DFT results

compound; space group; theory; reflectance (450 nm) [%]; reflectance (550 nm) [%]; reflectance (633 nm) [%]; reflectance (650 nm) [%]
rhombohedral BaCuZn2; R3m; r²SCAN; 36; 67; 68; 68
ScHfNb2C4; R3m; r²SCAN; 38; 44; 45; 46
WCrRhIr; Pmmm; r²SCAN; 63; 62; 64; 64
orthorhombic Ba2Rh5Si4; Fmmm; r²SCAN; 36; 47; 49; 50
Zr2RhPd; Amm2; r²SCAN; 50; 49; 56; 57
monoclinic Ti3Ni2Si4; C2/m; r²SCAN; 45; 47; 50; 50
hexagonal Ni3InSn5; P6/mmm; r²SCAN; 57; 68; 72; 72
cubic Ni3MoTe4; P-43m; r²SCAN; 39; 49; 48; 47
hexagonal ordered LaNiGe0.5Si0.5; P-6m2; r²SCAN; 43; 46; 47; 48
hexagonal BaCu2Au3; P6/mmm; r²SCAN; 43; 53; 64; 67
IrSn3Ge; C2/m; r²SCAN; 60; 59; 60; 60
Zr3C2S; P63/mmc; r²SCAN; 34; 43; 50; 50
tetragonal Ir2ZnB2; I4/mmm; r²SCAN; 43; 38; 43; 44
rhombohedral Mg2Ir3Ge; R-3m; r²SCAN; 60; 60; 59; 59
HfRhIn5; P4/mmm; r²SCAN; 53; 52; 54; 54
MgHf3Zn4; Pmmm; r²SCAN; 55; 55; 56; 56
BaPt2P2; P4/nmm; r²SCAN; 41; 46; 46; 47
hexagonal Sc10Ge3As3; P-62m; r²SCAN; 44; 42; 45; 46
Y2MgCu2; P4/mbm; r²SCAN; 52; 54; 55; 57
SrCaGaGe; Amm2; r²SCAN; 45; 44; 47; 46
LaPd5Al2; Immm; r²SCAN; 59; 57; 56; 57
LaInGe2; P42mc; r²SCAN; 60; 54; 56; 57
orthorhombic RhBi3; Pnma; r2SCAN+rVV10; 55; 57; 57; 57
FrPd2Sb; Pmmn; r2SCAN+rVV10; 40; 34; 41; 41
hexagonal La3IrPt2Ga3; P-62m; r²SCAN; 44; 47; 49; 49
HfZr5In4; P4/mmm; r²SCAN; 46; 48; 51; 52
tetragonal BaCu6As2; P4/mmm; r²SCAN; 41; 48; 47; 46
ScTaIr2; Pm; r²SCAN; 50; 52; 55; 56
Y3Mg2Ru; Cmmm; r²SCAN; 52; 54; 53; 53
rhombohedral LaPdCuAl; R3m; r²SCAN; 43; 49; 60; 61
monoclinic Rh2RuIrSe8; P2/m; r²SCAN; 48; 46; 42; 42
PdAu2Zn; P4/mmm; r²SCAN; 52; 61; 66; 66